r2SCAN meta-GGA run on Ti4Pd3Au2 [C2/m] finished: titanium 3d occupation number per atom = 2.8, titanium 3d band centre (filled states only, Fermi level at zero) = -1.76 eV, palladium 4d occupation number per atom = 9.2, palladium 4d band centre (filled states only, Fermi level at zero) = -3.46 eV, gold 5d occupation number per atom = 9.5, gold 5d band centre (filled states only, Fermi level at zero) = -5.42 eV